Calculated properties

formula	space group	method	ΔE_mix vs. Fm-3m LiCl and Fm-3m LiBr [meV atom⁻¹]
Li₂BrCl	P4/mmm	PET-OMAD-S (machine-learned potential)	15.27